DFT results

When LaPtCu (P-6m2) is calculated with r2SCAN, the unscreened Drude plasma energy is 3.79 eV, the minimum unscreened plasma energy over polarizations is 3.34 eV, the lowest volume plasmon energy Ep is 7.27 eV, the total solar absorptance of an opaque surface is 46 %, the T_vis of a 10 nm film is 24 % and the bandwidth of hyperbolic dispersion is 0.00 eV.

We ran r2SCAN on tetragonal YRhBC (#129) and found that its unscreened Drude plasma energy is 4.88 eV, its minimum unscreened plasma energy over polarizations is 3.55 eV, its lowest volume plasmon energy Ep is 13.14 eV, its quasi-static Q_LSPR (−ε1/ε2) at 633 nm is 0.07, its total solar absorptance of an opaque surface is 44 % and its T_vis of a 10 nm film is 33 %.

We ran r2SCAN on orthorhombic SrCaPd (#62) and found that its unscreened Drude plasma energy is 2.42 eV, its minimum unscreened plasma energy over polarizations is 2.31 eV, its lowest volume plasmon energy Ep is 9.12 eV, its quasi-static Q_LSPR (−ε1/ε2) at 633 nm is 0.79, its total solar absorptance of an opaque surface is 42 % and its T_vis of a 10 nm film is 50 %.

We ran r2SCAN on tetragonal Mn2FeSi (#139) and found that its unscreened Drude plasma energy is 3.86 eV, its minimum unscreened plasma energy over polarizations is 2.30 eV, its lowest volume plasmon energy Ep is 19.05 eV, its total solar absorptance of an opaque surface is 46 %, its T_vis of a 10 nm film is 21 % and its bandwidth of hyperbolic dispersion is 0.00 eV.